Computed values

r²SCAN predicts that Na$_{6}$VO$_{4}$(O$_{2}$)$_{2}$ (P2$_{1}$/m) has a unit cell volume (Z = 2) of 419.7 Å³. r²SCAN predicts that La$_{9}$Ni$_{2}$Sb$_{8}$ (P31m) has a cell volume V (Z = 1) of 624.5 Å³. MACE-MPA-0 (machine-learned potential) predicts that ordered In$_{0.75}$Al$_{0.25}$As$_{0.5}$Sb$_{0.5}$ (P3m1) has a volume of the unit cell (8 atoms) of 248.9 Å³. vdW-DF-cx predicts that 2H β-GaSe has a unit cell volume of 196.6 Å³, a number of formula units Z of 4 and a volume per atom of 24.57 Å³. r2SCAN+rVV10 gives AuGeTe (Pca2$_{1}$) a cell volume (Z = 4) of 278.0 Å³. LDA predicts that ordered In$_{0.25}$Ga$_{0.5}$Al$_{0.25}$As (Amm2) has a volume of the conventional unit cell (16 atoms) of 380.9 Å³. GGA-PBE predicts that tetragonal CsReO$_{4}$ (I4$_{1}$/amd) has a conventional cell volume of 557.6 Å³ and a number of formula units Z of 4. LDA predicts that Nb$_{3}$Ni (Pm$\bar{3}$n) has a unit cell volume (8 atoms) of 124.6 Å³. r²SCAN gives ordered Ta$_{0.75}$Nb$_{0.25}$C (Pm$\bar{3}$m) a unit-cell volume (8 atoms) of 89.25 Å³ and a volume per atom of 11.16 Å³. r²SCAN gives FeCuZn$_{2}$ (R$\bar{3}$m) a unit cell volume (hexagonal axes, Z = 3) of 151.7 Å³. MACE-MPA-0 (machine-learned potential) predicts that Ba$_{2}$SrHf$_{3}$O$_{9}$ (Pmm2) has a unit cell volume (Z = 1) of 219.6 Å³. GGA-PBE gives HfZrAlN$_{3}$ (P3m1) a cell volume of 65.38 Å³ and a number of formula units Z of 1.